First-principles data

NaLaMgTeO₆ (space group #11) was studied in r2SCAN meta-GGA, where its density equals 5.61 g/cm³. Within r2SCAN meta-GGA, VRhPt (space group #63) is found to have a field gradient Vzz (V) of 0.39 ×10²¹ V/m², a field gradient's asymmetry (V) of 0.04, a quadrupole coupling size (V) of 0.491 MHz, a highest NQR line (V) of 0.105 MHz and a field gradient Vzz (Rh) of -1.76 ×10²¹ V/m². Within HSE06 hybrid DFT, the Zn_In–Zn_In complex in cubic diindium trioxide is found to have a metastable transition level above valence band (0/-1) of 2.01 eV, a metastable transition level below conduction band (0/-1) of 0.59 eV, a metastable transition level above valence band (-1/-2) of 1.40 eV and a metastable transition level below conduction band (-1/-2) of 1.20 eV. FePdCu2 (space group I-4m2) (spins 120° spiral) was studied in HSE06 hybrid DFT, where its net magnetic moment equals 0.00 μB per atom.